Simulation summary

According to PET-OMat-S (machine-learned potential), the titanium tungsten molybdenum silicide TiWMo2Si8 in No. 47 has a lowest zone-centre optic mode frequency (negative when imaginary) of 151.8 cm⁻¹.

According to r2SCAN+D4, AlGa2PAs2 in No. 119 (under uniaxial strain of +3% in the [100] direction) has a lowest zone-centre optic mode frequency (negative when imaginary) of 88.65 cm⁻¹, an ε∞ (isotropic average) of 9.707 and a zero-frequency electronic refractive index (directional average) of 3.116.

According to r2SCAN, La2ZnSn in P4/mmm has a principal EFG component Vzz at the La site of 6.55 ×10²¹ V/m², a La-site field-gradient asymmetry parameter of 0.35, an absolute value of the nuclear quadrupole coupling constant of lanthanum of 32.6 MHz, a highest pure quadrupole resonance frequency of lanthanum of 6.91 MHz, a principal EFG component Vzz at the Zn site of -2.74 ×10²¹ V/m² and a Zn-site field-gradient asymmetry parameter of 0.00.

According to r2SCAN+U, the barium chromium tin oxide Ba2CrSnO6 in No. 139 has a K0 of 164 GPa.

According to r2SCAN, Nb12AuGa3 intermetallic in No. 47 has a theoretical band gap in the presence of spin-orbit coupling of 0.00 eV.

At the r2SCAN+D4 level, strontium zinc oxide in No. 166 (-2% equibiaxial strain in (10-10)) shows a lowest zone-centre optic mode frequency (negative when imaginary) of 116.5 cm⁻¹, an ε∞ (isotropic average) of 3.224 and a zero-frequency electronic refractive index (directional average) of 1.796.

At the r2SCAN level, Cu2S in P43212 (remark: without LO-TO splitting) shows a highest phonon wavenumber at q = 0 (without LO–TO splitting) of 324 cm⁻¹.

At the r2SCAN level, the manganese iron ruthenium arsenide MnFeRuAs in No. 216 shows a formation energy per atom of -0.06 eV atom⁻¹.

According to r2SCAN, V2NiPt3 intermetallic in No. 65 has an average QTAIM charge of V of 1.24 e, an average QTAIM charge of Ni of 0.13 e and an average QTAIM charge of Pt of -0.87 e.

At the HSE06 level, the point defect V(Zn) in spinel zinc indate shows an E(1−/2−) - E_VBM of 1.23 eV and an E_CBM - E(1−/2−) of 1.72 eV.

According to r2SCAN, Sc3Ni3Zn8 intermetallic in No. 71 has an unscreened plasma frequency of 3.76 eV, a square root of the mean-square Fermi velocity of 3.88 ×10⁵ m/s, a ρ0 × λ of 14.6 ×10⁻¹⁶ Ω m², a min. plasma freq. of 2.91 eV, a maximum plasma frequency of 4.63 eV and a resistivity scaling figure of merit ρλ for the best axis of 9.82 ×10⁻¹⁶ Ω m².

At the r2SCAN level, the ytterbium plutonium oxide YbPuO4 in No. 166 shows an electron effective mass m* of 16.00 m_e.